First-principles data

We ran r2SCAN+rVV10 on glassy yttrium hafnium zirconium oxide (Hf/(Y+Hf+Zr) = 0.31, Zr/(Y+Hf+Zr) = 0.3) (remark: a learned potential made the glass; this method failed its lab check; its conductivities tend to be low) and found that its thermal conductivity at 100 K from Allen-Feldman theory is 0.467 W/m·K, its thermal conductivity at 150 K from Allen-Feldman theory is 0.648 W/m·K, its thermal conductivity at 200 K from Allen-Feldman theory is 0.776 W/m·K, its thermal conductivity at 250 K from Allen-Feldman theory is 0.865 W/m·K, its thermal conductivity at 400 K from Allen-Feldman theory is 1.00 W/m·K and its thermal conductivity at 500 K from Allen-Feldman theory is 1.04 W/m·K.
When Ag2Cu2O3 in I41/amd (at T = 600 K) is calculated with DFT-r2SCAN, the frequency at which the normalised accumulated lattice thermal conductivity reaches 50% is 93 cm^-1 and the frequency at which the normalised accumulated lattice thermal conductivity reaches 90% is 278 cm^-1.
We ran DFT-r2SCAN on the (2-1-13) facet of Li8PtO6 in R-3 (terminated by Li over Li, Li and O, from the bulk band edges) and found that its surface electron affinity χ is 1.42 eV.
We ran DFT-r2SCAN on Sc2TaN3 in Pnma and found that its shear modulus μ is 187 GPa, its Young's modulus (Y) is 454 GPa, its negative ratio of transverse to axial strain is 0.21, its density ρ is 7.95 g/cc, its modulus of hydrostatic compression is 263 GPa and its A^U is 0.07.
When the (001) facet of AlV3O9 in C2/c (terminated by half a layer of AlO over O) is calculated with DFT-r2SCAN, the surface energy is 0.62 J m⁻².
We ran PET-OMat-S (machine-learned potential) on Ga5As4Sb in I-4m2 and found that its minimum optical phonon frequency ω_min at the Γ point (imaginary modes negative) is 50.81 cm^-1, its lattice thermal conductivity (κxx + κyy + κzz)/3 at 300 K is 16.64 W/m·K, its lattice thermal conductivity perpendicular to the c axis at 300 K is 19.10 W/m·K and its lattice thermal conductivity (κxx + κyy + κzz)/3 at 300 K with one isotope per element is 16.90 W/m·K.
When SrMn3O6 in Cc is calculated with r2SCAN+U, the valence band effective density of states Nv at 300 K is 6.9e+20 cm⁻³, the ΔE to next VB (same spin) is 0.00 eV and the absolute VBM↑–VBM↓ separation is 1.24 eV.
We ran r2SCAN+U on Cs3WF8 in I-42m and found that its magnetization M is 0.08 Bohr magnetons per atom.
When electrons in ZnRh2O4 in Fd-3m is calculated with r2SCAN + SOC, the (S²σ/τ)_max at T = 300 K is 18 ×10¹⁰ W/(m K² s), the (S²σ/τ)_max at T = 600 K is 48 ×10¹⁰ W/(m K² s) and the (S²σ/τ)_max at T = 900 K is 79 ×10¹⁰ W/(m K² s).
When Se replacing O (Se_O) in cassiterite (SnO2) (12.5% Se doping) is calculated with DFT-HSE06 (remark: doubtful), the calculated maximum bandgap in the neighbourhood of the Fermi energy is 0.693 eV and the calculated gap between the highest occupied and lowest unoccupied levels is 0.693 eV. When undoped SnO2 (P42/mnm) is measured, the band gap is 3.5 eV (approximate).
We ran DFT-r2SCAN on MnZr2S4 in C2/m (remark: metallic, and in good metals electrons carry most of the heat) and found that its bulk/shear modulus ratio is 1.63, its speed of sound (longitudinal) is 5.45 km s⁻¹, its vt is 3.17 km s⁻¹, its mean sound velocity vm is 3.51 km s⁻¹, its Debye characteristic temperature is 388 K and its glass limit of κ_lat is 0.90 W/m·K.
We ran DFT-HSE06 on BaSc2S4 in Cmcm and found that its calculated band gap is 1.79 eV.
We ran r2SCAN + SOC on SiAs2Te4 in R-3m (remark: The undoped crystal's own electrons and holes change the coefficient by 10 μV/K or more up to 10²⁰ per cm³ at 300 K, up to 10²⁰ at 600 K and up to 10²¹ at 900 K, and the second set's often at heavier doping and lower temperature too. Those values, of which some even have their sign reversed, hang on the overlap, and on giving electrons and holes the same relaxation time. r2SCAN can close a real gap. HSE06 gives these bands a gap of 0.02 eV) and found that its undoped conductivity σ divided by scattering time τ at 300 K is 12 ×10¹⁸ per Ω m s and its undoped conductivity σ divided by scattering time τ at 600 K is 24 ×10¹⁸ per Ω m s.
When RbLaF4 in Pnma is calculated with DFT-r2SCAN, the √⟨u²⟩ per Cartesian component for Rb at 0 K is 0.049 angstrom, the √⟨u²⟩ per Cartesian component for La at 0 K is 0.034 angstrom and the √⟨u²⟩ per Cartesian component for F at 0 K is 0.065 angstrom.
We ran r2SCAN+rVV10 on CmHCl2 in R3m and found that its calculated band gap energy Eg of the free-standing monolayer is 3.48 eV, its calculated monolayer direct band gap is 3.62 eV and its calculated single-layer band gap including spin-orbit interaction is 3.05 eV.
When a thin (110)-oriented layer of LaAu2 (thickness ≈ 8 Å) is calculated with DFT-HSE06, the work function Φ is 3.32 eV.
We ran DFT-r2SCAN on Ti3Ir4Zn in Pmma and found that its N(EF) including spin-orbit coupling is 0.77 per eV per atom and its atomization energy per atom with SOC is 5.93 eV/atom.
We ran r2SCAN+rVV10 on HfO2(011) (Pbca) on top of trigonal GeO2(10-10) and found that its minimum distance across the interface d_min is 1.75 angstrom and its interface dipole potential step ΔV is -2.88 eV.
When In3AlAs2Sb2 in P3m1 (ε = +2% along [0001], all other strain components zero) is calculated with GAM, the strain energy is 3.185 meV atom⁻¹ and the uniaxial stress (+ tensile, − compressive) is 1.579 GPa.
When VCoPd in C2/m is calculated with DFT-r2SCAN, the average Bader charge of V is 1.11 e, the average Bader charge of Co is -0.39 e and the average Bader charge of Pd is -0.72 e.
When TlVO3 in Pbcm is calculated with DFT-r2SCAN, the EFG tensor eigenvalue Vzz for Tl is -7.68 ×10²¹ V/m², the EFG asymmetry (Tl) is 0.84, the EFG tensor eigenvalue Vzz for V is -3.56 ×10²¹ V/m², the EFG asymmetry (V) is 0.94, the absolute value of eQV_zz/h at the vanadium nucleus is 4.47 MHz and the position of the highest-frequency peak in the vanadium NQR spectrum is 0.867 MHz.
When Sc3SiSe2 in Immm is calculated with DFT-r2SCAN, the reflectivity (450 nm) is 37 %, the reflectivity (550 nm) is 37 %, the reflectivity (633 nm) is 39 % and the reflectivity (650 nm) is 39 %.
When HgMg3Se3Te in P3m1 (+2.4% biaxial strain in the (11-20) plane) is calculated with DFT-PBEsol, the calculated band gap is 0.24 eV.
When hexagonal LaZn5(10-10) on top of cubic AlAs(110) is calculated with r2SCAN+rVV10 (remark: this method failed a lab check: work of separation), the work of interfacial separation is 1.84 J m⁻².